Calculated properties

Within PET-OMat-S (machine-learned potential), CaIrO3-type Fe2O3 is found to have a unit cell volume of 198.3 Å³ and a number of formula units Z of 4.